r2SCAN gives interfacial Sb occupying the Si site in the C54-TiSi<sub>2</sub>(311)/Si(111) contact (1.3×10¹⁴/cm²) (remark: an idealized interface; this method failed its lab check) an electron injection barrier at the contact of 0.17 eV and a SBH for holes of 0.61 eV.

PBEsol predicts that the point defect V<sub>Sb</sub>[0] (4-fold site) in tetragonal NiRh<sub>4</sub>Sr<sub>2</sub>Sb<sub>3</sub> (P-4m2) (30-atom supercell) has a density of states within about 0.4 eV of the Fermi energy of 0.851 states/eV per atom, a degree of spin polarisation around E<sub>F</sub> of -5.08 %, a M<sub>tot</sub> per cell of 1.107 μ_B and a largest local spin magnetic moment μ<sub>spin</sub> of 0.332 μ_B.